First-principles data

- Rh<sub>3</sub>CuZn<sub>4</sub> (I4/mmm): r2SCAN meta-GGA ΔE<sub>hull</sub> 0.0 meV/atom, cohesive energy (E<sub>coh</sub>) 3.68 eV per atom, density of states at the Fermi level 0.25 per eV per atom, unrenormalised electronic heat capacity coefficient 4.80 mJ/(mol K²), density ρ 10.05 g/cc
- PuMg<sub>2</sub>Sb<sub>2</sub> (P-3m1): r2SCAN+rVV10 ΔE<sub>hull</sub> 0.0 meV/atom, cohesive energy (E<sub>coh</sub>) 3.29 eV per atom, density of states at the Fermi level 0.39 per eV per atom, unrenormalised electronic heat capacity coefficient 4.65 mJ/(mol K²), density ρ 6.37 g/cc, ΔH<sub>f</sub> (incl. SOC) -0.665 eV per atom
- CaMnFeSi<sub>2</sub> (I-4m2): r2SCAN meta-GGA ΔE<sub>hull</sub> 61 meV/atom, cohesive energy (E<sub>coh</sub>) 4.26 eV per atom, density of states at the Fermi level 0.44 per eV per atom, unrenormalised electronic heat capacity coefficient 5.25 mJ/(mol K²), density ρ 4.20 g/cc
- Ba2BiSnTe5 (Cmc21): r2SCAN+rVV10 ΔE<sub>hull</sub> 23 meV/atom, cohesive energy (E<sub>coh</sub>) 3.62 eV per atom, density of states at the Fermi level 0.20 per eV per atom, unrenormalised electronic heat capacity coefficient 4.32 mJ/(mol K²), density ρ 6.14 g/cc, ΔH<sub>f</sub> (incl. SOC) -1.046 eV per atom
- LaAu<sub>11</sub>Ga (C2/m): r2SCAN meta-GGA ΔE<sub>hull</sub> 20 meV/atom, cohesive energy (E<sub>coh</sub>) 3.69 eV per atom, density of states at the Fermi level 0.29 per eV per atom, unrenormalised electronic heat capacity coefficient 9.0 mJ/(mol K²), density ρ 15.88 g/cc, ΔH<sub>f</sub> (incl. SOC) -0.281 eV per atom
- WRh<sub>2</sub>Pt<sub>6</sub> (P4<sub>2</sub>/mnm): r2SCAN meta-GGA ΔE<sub>hull</sub> 0.0 meV/atom, cohesive energy (E<sub>coh</sub>) 6.12 eV per atom, density of states at the Fermi level 0.97 per eV per atom, unrenormalised electronic heat capacity coefficient 20.52 mJ/(mol K²), density ρ 19.31 g/cc, ΔH<sub>f</sub> (incl. SOC) -0.223 eV per atom
- Cs2LaMg3F12 (R-3m): r2SCAN meta-GGA ΔE<sub>hull</sub> 62 meV/atom, cohesive energy (E<sub>coh</sub>) 4.70 eV per atom, density of states at the Fermi level 0.50 per eV per atom, unrenormalised electronic heat capacity coefficient 21.4 mJ/(mol K²), density ρ 4.07 g/cc
- Sc<sub>2</sub>ZrNbO (P4/mmm): r2SCAN meta-GGA ΔE<sub>hull</sub> 92 meV/atom, cohesive energy (E<sub>coh</sub>) 5.80 eV per atom, density of states at the Fermi level 0.63 per eV per atom, unrenormalised electronic heat capacity coefficient 7.40 mJ/(mol K²), density ρ 5.52 g/cc